{"formula": "Sc3NiRh", "sg": "No. 11", "xc": "r²SCAN", "energy above the convex hull [meV atom⁻¹]": 50, "crystal binding energy relative to isolated atoms [eV/atom]": 5.02, "density of states at the Fermi level [per eV per atom]": 0.64, "γ_band [mJ/(mol K²)]": 7.55, "ρ [g/cm^3]": 5.31}
{"formula": "Sr4Bi2N", "sg": "I4/mmm", "xc": "r2SCAN+rVV10", "energy above the convex hull [meV atom⁻¹]": 55, "crystal binding energy relative to isolated atoms [eV/atom]": 3.56, "density of states at the Fermi level [per eV per atom]": 0.49, "γ_band [mJ/(mol K²)]": 7.98, "ρ [g/cm^3]": 5.82, "ΔHf (incl. SOC) [eV/atom]": -1.048}